Computed values

Compound, Space group, Method, Result, experimental value
cubic spinel Zn2GeO4, Fd-3m, DFT (r2SCAN), electron DOS mass 0.26 m0; effective electron mass m_n* in the direction of lowest mass 0.27 m0; effective electron mass m_n* in the direction of largest mass 0.27 m0; energy separation to the next conduction band at the CBM 1.91 eV; hole density-of-states effective mass 5.10 m0; smallest principal effective mass of holes 2.31 m0, -
defect chalcopyrite mercury thiogallate, -, r²SCAN+rVV10, electron DOS mass 0.22 m0; effective electron mass m_n* in the direction of lowest mass 0.20 m0; effective electron mass m_n* in the direction of largest mass 0.29 m0; energy separation to the next conduction band at the CBM 1.84 eV; hole density-of-states effective mass 2.18 m0; smallest principal effective mass of holes 1.01 m0, -
trigonal yttrium oxyfluoride, -, r²SCAN+rVV10, electron DOS mass 5.27 m0; effective electron mass m_n* in the direction of lowest mass 0.91 m0; energy separation to the next conduction band at the CBM 1.78 eV; hole density-of-states effective mass 8.68 m0; smallest principal effective mass of holes 1.93 m0; VB1–VB2 splitting at the VBM 0.64 eV, -
HfZrSe2S4, Pm, r²SCAN+rVV10, electron DOS mass 1.13 m0; effective electron mass m_n* in the direction of lowest mass 0.10 m0; effective electron mass m_n* in the direction of largest mass 11.04 m0; energy separation to the next conduction band at the CBM 0.86 eV; hole density-of-states effective mass 4.20 m0; smallest principal effective mass of holes 0.64 m0, -
ScOBr, C2/m, r²SCAN+D4, electron DOS mass 5.29 m0; smallest vertical gap to the next band up among states near the conduction band edge 0.01 eV; effective electron mass m_n* in the direction of lowest mass 1.35 m0; energy separation to the next conduction band at the CBM 0.04 eV; hole density-of-states effective mass 4.91 m0; minimum energy spacing between the highest and second-highest valence bands near the band edge 0.00 eV, -
La4MgO6Te, P4/mmm, DFT (r2SCAN), electron DOS mass 2.51 m0; effective electron mass m_n* in the direction of lowest mass 1.21 m0; energy separation to the next conduction band at the CBM 0.96 eV; hole density-of-states effective mass 5.33 m0; smallest principal effective mass of holes 0.47 m0; VB1–VB2 splitting at the VBM 1.35 eV, -
silver iodide, P63/mmc, r²SCAN+D4, electron DOS mass 0.20 m0; smallest vertical gap to the next band up among states near the conduction band edge 0.30 eV; effective electron mass m_n* in the direction of lowest mass 0.16 m0; effective electron mass m_n* in the direction of largest mass 0.38 m0; energy separation to the next conduction band at the CBM 0.55 eV; hole density-of-states effective mass 2.32 m0, AgI (phase not stated): electron mass = 0.53 m_e (weighted average over directions)
lead chloride iodide, Pnma, r²SCAN+rVV10, electron DOS mass 1.39 m0; effective electron mass m_n* in the direction of lowest mass 0.36 m0; effective electron mass m_n* in the direction of largest mass 0.65 m0; energy separation to the next conduction band at the CBM 0.31 eV; hole density-of-states effective mass 3.96 m0; smallest principal effective mass of holes 1.36 m0, -